{"formula": "molybdic anhydride", "sg": "No. 6", "xc": "r2SCAN+rVV10", "cell volume V (Z = 3) [Å³]": 157.0}